## ZrCs$_{3}$OF$_{5}$ [I4mm, tetragonal]
r²SCAN results
E$_{hull}$: 36 meV/atom
crystal binding energy relative to isolated atoms: 4.83 eV per atom
density ρ: 4.31 g/cc